Q: What does HSE06+D3(BJ) give for PdTe2 (No. 164)?
A: The unit cell volume (Z = 1) is 68.44 Å³.